Within r2SCANh, alpha-Bi₂Se₃ is found to have a unit cell volume (hexagonal axes) of 451.2 Å³, a number of formula units Z of 3 and a volume per atom of 30.08 Å³.
Na₄Br₃Cl (space group Pm3̄m) was studied in DFT-PBEsol, where its unit cell volume equals 199.5 Å³ and its number of atoms in the cell equals 8.
Within MACE-MPA-0 (machine-learned potential), intermetallic Ti₂Cd (space group I4/mmm) is found to have a unit cell volume (6 atoms) of 109.9 Å³.
K₂PtI₃Br (space group Amm2) was studied in DFT (LDA), where its unit cell volume equals 492.5 Å³ and its number of formula units Z equals 2.